Simulation summary

1. AsCu3Mg2 (space group R-3m): r²SCAN conventional cell volume (hexagonal axes, 18 atoms) 266.3 Å³
2. HgSb4 (space group P21/c): PET-OMAD-S (machine-learned potential) conventional cell volume (10 atoms) 308.5 Å³
3. Cd2SeTe (space group P3m1): r2SCAN+rVV10+SOC conventional cell volume 251.3 Å³, number of formula units Z 2
4. BiCl6In (space group P312): HSE06+D3 conventional cell volume 243.9 Å³, number of formula units Z 1
5. NiCu (space group P-6m2): EAM (force field) conventional cell volume 23.05 Å³, number of atoms in the cell 2
6. BN6Sc4Y (space group P4mm): PBEsol conventional cell volume (Z = 1) 136.4 Å³, volume per atom 11.37 Å³
7. La6Pt3Ag (space group P21/m): r²SCAN conventional cell volume 633.2 Å³, number of atoms in the cell 20, volume per atom 31.66 Å³
8. FeRu4Si3 (space group Im-3m): r2SCAN+rVV10 conventional cell volume (Z = 2) 198.1 Å³, volume per atom 12.38 Å³